According to DFT-r2SCAN, LiTbCu2P2 (P-3m1) has an energy above hull of 0.0 meV/atom, a states at Fermi level of 0.06 per eV per atom, an unenhanced Sommerfeld coefficient of 0.78 mJ/(mol K²) and a density of 6.55 g/cm³.
At the DFT-r2SCAN level, NbFe₂Ni (P4/mmm) shows an energy above hull of 133 meV/atom, a cohesive energy of 5.08 eV/atom, a states at Fermi level of 0.47 per eV per atom, an unenhanced Sommerfeld coefficient of 4.48 mJ/(mol K²) and a density of 8.71 g/cm³.
At the PBEsol+DMFT level, TaMo₂B₂ (P4/mbm) shows an electronic heat capacity coefficient γ of 6.790 mJ/(mol K²).
According to DFT-r2SCAN, CaPdNpSe₃ (P2₁/m) has an energy above hull of 83 meV/atom, a cohesive energy of 4.60 eV/atom, a states at Fermi level of 0.24 per eV per atom, an unenhanced Sommerfeld coefficient of 3.36 mJ/(mol K²), a density of 6.92 g/cm³ and a formation energy with spin-orbit coupling of -1.541 eV/atom.